[r2SCAN+rVV10] monoclinic Sr4PtI4 in C2/m: formation energy = -1.51 eV per atom
[r2SCAN+rVV10] FrRb2As in Cmcm: absorption of a small sphere in water (400 to 700 nm) = 20 μm²/μm³, absorption of a small sphere in water (700 to 1350 nm) = 6.2 μm²/μm³
[r2SCAN with HSE06 band edges] tetragonal Cu2MgSiS4 in I-42m, H in an interstitial position (H_i), optimal growth conditions for forming the defect: formation energy with Fermi level at valence band top (charge +1) = 0.83 eV, formation energy with Fermi level at valence band top (charge -1) = 3.39 eV
[SCAN+rVV10] Zn2SnSiP4 in I-4, Se substituting for P, 1 in 16 (remark: doubtful: it includes the strain energy of another functional's geometry): substitution energy = 0.72 eV
[r2SCAN meta-GGA] tetragonal CrPt7 in I4/mmm, ε_[001] = -1.5%, uniaxial: lattice constant a = 3.941 Å, lattice constant c = 15.48 Å, density = 19.58 g/cm³, mean distance to the nearest neighbour = 2.734 Å, shortest distance from Cr to its first shell of neighbours = 2.719 Å, longest distance from Cr to its first shell of neighbours = 2.787 Å
[DFT (PBEsol)] delta-Pd2Al3: density of states within about 0.2 eV of the Fermi level = 0.231 states/eV per atom
[r2SCAN+SOC] rhombohedral Ca4PdO6 in R-3c, electron carriers: Seebeck coefficient at 600 K (doping 1e+18 per cm³) = -792 μV/K, Seebeck coefficient at 600 K (doping 1e+19 per cm³) = -594 μV/K, Seebeck coefficient at 600 K (doping 1e+20 per cm³) = -396 μV/K, Seebeck coefficient at 600 K (doping 1e+21 per cm³) = -205 μV/K
[r2SCAN meta-GGA] cubic Cu3VSe4 in P-43m, (111) slab, terminated by V over 3 Se and, on the other side, terminated by 3 Cu over Se: mean surface energy = 0.61 J/m², mean tensile surface stress averaged over directions = 0.3 N/m
[r2SCAN meta-GGA] tetragonal Ni15ZnGe4 in P4/mmm: formation energy = -0.22 eV per atom
[r2SCAN+rVV10] α-Bi5O7I: energy above hull = 0.0 meV/atom, cohesive energy = 3.94 eV/atom, density = 8.57 g/cm³, formation energy with spin-orbit coupling = -1.156 eV/atom
[r2SCAN+U and HSE06] InSnMoO6 in P42nm (remark: signs depend on the cell's orientation): piezoelectric strain coefficient (d15) = 1.2 pC/N, piezoelectric strain coefficient (d31) = 0.2 pC/N, piezoelectric strain coefficient (d33) = -1.0 pC/N
[r2SCAN+U] monoclinic SrMn6O12 in C2/m: electrons per atom (filled shells, Mn 3d) = 4.8, band centre from the valence band top (filled shells, Mn 3d) = -5.00 eV, electrons per atom (filled shells, O 2p) = 5.0, band centre from the valence band top (filled shells, O 2p) = -4.38 eV
[HSE06 hybrid DFT] beta-Si3N4, Al substitutional on Si next to a Ge substitutional on Si (Al_Si–Ge_Si): binding energy (positive if they attract) (Fermi level at the valence band's top) = -0.06 eV, binding energy (positive if they attract) (Fermi level at mid-gap) = -0.05 eV, binding energy (positive if they attract) (between neutral defects) = -0.06 eV
[r2SCAN meta-GGA] hexagonal BaYGe4N7 in P63mc: shear modulus = 92.3 GPa, Young's modulus = 232 GPa, Poisson ratio = 0.25, density = 5.80 g/cm³, hydrostatic bulk modulus = 157 GPa, universal anisotropy index = 0.01
[r2SCAN+U shifted to the HSE06 gap] monoclinic Fe2P5O15 in Pc: refractive index at long wavelengths = 1.67, electronic permittivity = 2.78, refractive index at 589 nm = 1.69, birefringence at long wavelengths = 0.044, birefringence at 589 nm = 0.050, onset of direct absorption at 1 per μm = 3.21 eV
[r2SCAN+rVV10] orthorhombic Rb4AuCl3 in Cmmm: energy above hull = 39 meV/atom, cohesive energy = 3.12 eV/atom, density = 3.69 g/cm³, formation energy with spin-orbit coupling = -1.720 eV/atom
[r2SCAN meta-GGA] rhombohedral Na2Li5Sn4 in R-3m: wavelength (dip in reflectance) = 620 nm, reflectance (dip in reflectance) = 34 %
[r2SCAN with the gap of HSE06, with independent particles] LiNb2O5 in P1: highest principal long-wave refractive index = 2.88, energy of the single oscillator that stands for its dispersion = 2.6 eV
[r2SCAN meta-GGA] hexagonal Co4PtNi in P6/mmm: density of states within about 0.2 eV of the Fermi level = 0.717 states/eV per atom, spin polarisation near the Fermi level = -63.39 %, largest spin moment on one atom = 2.103 μB
[r2SCAN meta-GGA] monoclinic CoPtGe in P21/m: field gradient Vzz (Co) = 3.73 ×10²¹ V/m², quadrupole coupling size (Co) = 37.9 MHz, highest NQR line (Co) = 8.04 MHz, field gradient Vzz (Ge) = -3.05 ×10²¹ V/m², field gradient's asymmetry (Ge) = 0.44
[HSE06 hybrid DFT] orthorhombic WBC in Pnma: bulk modulus in HSE06 = 377 GPa, shear modulus in HSE06 = 259 GPa, Young's modulus in HSE06 = 633 GPa
[r2SCAN meta-GGA] La2Pd5Ag in I4/mmm: mean Bader charge (La) = 1.47 e, mean Bader charge (Pd) = -0.54 e, mean Bader charge (Ag) = -0.25 e
[r2SCAN+rVV10] Cu3Sn(100) (Pmmn)/SiO2(101) (P41212) stack: shortest distance across = 2.03 Å
[r2SCAN meta-GGA] monoclinic Ni2RhIr2 in C2/m: formation energy = 0.01 eV per atom
[r2SCAN meta-GGA] tetragonal Ti4IrPd in P4/mmm: elastic constant (C11) = 279 GPa, elastic constant (C12) = 114 GPa, elastic constant (C13) = 142 GPa, elastic constant (C33) = 192 GPa, elastic constant (C44) = 106 GPa, elastic constant (C66) = 87.8 GPa
[r2SCAN meta-GGA] Sr3TeO6 in P21/c: formation energy = -2.55 eV per atom
[r2SCAN meta-GGA] monoclinic Hf3Sn2S8 in C2/m: bulk over shear modulus = 1.49, longitudinal sound speed = 3.23 km/s, transverse sound speed = 1.92 km/s, mean sound speed = 2.12 km/s, Debye temperature = 217 K, minimum lattice thermal conductivity = 0.46 W/(m K)
[MACE-MPA-0 (machine-learned potential)] tetragonal Cu2BiInSe4 in I-42m: volume = 27.1 Å³ per atom
[r2SCAN+rVV10 with HSE06 band edges] orthorhombic MgZnSe2 in Pmn21, Se vacancy (V_Se), site 2a: 0 0.43 0.13 (remark: further charges may be stable): zero phonon line (electron capture at charge +1) = 1.78 eV, relaxation energy (electron capture at charge +1) = 1.29 eV, mean phonon energy (electron capture at charge +1) = 12 meV, lower bound on the Huang Rhys factor (electron capture at charge +1) = 104.9, classical barrier to nonradiative capture (electron capture at charge +1) = 0.05 eV
[r2SCAN+rVV10] Cu7Ag3 in P4/mmm: density = 9.81 g/cm³, energy above competing phases = 50 meV/atom, cohesive energy = 3.79 eV/atom, states at Fermi level = 0.29 per eV per atom
[r2SCAN meta-GGA] CaBe2Ge2-type LaIr2Si2: electrons per atom (filled shells, Si 3p) = 2.7, band centre from the Fermi level (filled shells, Si 3p) = -4.05 eV
[r2SCAN+rVV10] monoclinic Sc3SnTe2 in C2/m: electrons per atom (filled shells, Te 5s) = 1.7, band centre from the Fermi level (filled shells, Te 5s) = -12.66 eV, electrons per atom (filled shells, Te 5p) = 4.7, band centre from the Fermi level (filled shells, Te 5p) = -4.32 eV